First-principles data

[LAK] Pd2PtHg2O8 (space group C2/m) (remark: doubtful): CBM effective mass = 1.14 m₀
[r2SCAN+D3(BJ)] AlPSiS (space group P3m1), nanosheet, 3-layer (remark: doubtful: the gap is so narrow that the bands may be inverted): CBM effective mass = 0.67 m₀
[MVS] MgPSe3 (space group R-3) (remark: doubtful: differences from other cells or methods may come from unequal k-meshes, smearings or other settings): CBM effective mass = 0.65 m₀
[r2SCAN+U+rVV10] RbAgCoCl6 (space group C2): CBM effective mass = 18.00 m₀
[r2SCAN+rVV10] 4H-SnSe2 (space group P63mc): CBM effective mass = 0.31 m₀; vs measured: SnSe2 (P-3m1): electron mass 0.4 m_e (single crystal, effective mass, n-type, uncertainty 0.2)
[r2SCAN+U] YCrSeO6 (space group P-31c): CBM effective mass = 1.80 m₀
[optB88-vdW] Al2Ga2PAs2Sb (space group P1): CBM effective mass = 0.07 m₀
[DFT (r2SCAN)] CaZnBr2 (space group R-3m): CBM effective mass = 0.54 m₀